crystal; space group; functional; remark; result
BaSrMnTeO6; F-43m; BEEF-vdW; not the ground state; "unit cell volume 560.6 Å³; number of atoms in the cell 40"
PdSn₃P₄; Amm2, orthorhombic; r²SCAN; -; "unit-cell volume 389.0 Å³; number of formula units Z 2; volume per atom 24.31 Å³"
Ga₂GeS; I-42d, tetragonal; HSE; -; "volume of the conventional unit cell 357.0 Å³; number of formula units Z 4"
cubic perovskite SrNbO3; Pm-3m; PET-OMAD-S (machine-learned potential); -; unit cell volume (Z = 1) 64.98 Å³
C₁₀H₁₇Cl₄N₃V; P-1, triclinic; r2SCAN+rVV10; -; "unit-cell volume (70 atoms) 770.0 Å³; volume per atom 11.00 Å³"
Sc₅Te₇; P2₁/m, monoclinic; r2SCAN+rVV10; -; volume of the conventional unit cell (Z = 4) 1391 Å³
tungsten diarsenide; Cmc2₁, orthorhombic; r²SCAN; -; cell volume V (Z = 4) 205.2 Å³
Ba₂Cu₂IrO₆; C2/m, monoclinic; r2SCAN+U; -; "volume of the unit cell 313.3 Å³; number of formula units Z 2; volume per atom 14.24 Å³"